BaO17V10 [C2/c, monoclinic]; r2SCAN+U; net moment 0.4 μB per atom
ScSe3Sm [Cmcm, orthorhombic]; HSE06 (remark: 4f levels left out); calculated band gap 0.9 eV